First-principles data

Calculations on CrFeZnO4 spinel (Imma, no. 74) with hybrid DFT (HSE06) yield a unit cell volume (Z = 4) of 294.3 Å³ and a volume per atom of 10.51 Å³.
Calculations on orthorhombic SnMgN2 with r2SCAN+rVV10 yield a volume of the unit cell (16 atoms) of 221.3 Å³.
With DFT (r2SCAN), we obtain for monoclinic LiNaGeO3 (Cm, no. 8) a unit cell volume of 303.8 Å³ and a number of atoms in the cell of 24.
With SevenNet-0 (machine-learned potential), we obtain for TiCoZn2 (P4/mmm) a unit cell volume of 53.69 Å³ and a number of atoms in the cell of 4.
With DFT-PBE, we obtain for Li7Mg (Im-3m) a cell volume V of 323.5 Å³, a number of atoms in the cell of 16 and a volume per atom of 20.22 Å³.
Calculations on Ga2B3 (P-3m1) with DFT (r2SCAN) yield a conventional cell volume (Z = 4) of 244.8 Å³.
With r2SCAN+rVV10, we obtain for Y2ZnGaSiAsO2 (R3m) a conventional cell volume (hexagonal axes, Z = 3) of 415.4 Å³.
With DFT (r2SCAN), we obtain for tetragonal NiCo2Ru2 (I4mm, no. 107) (remark: doubtful) a volume of the unit cell (Z = 2) of 119.6 Å³.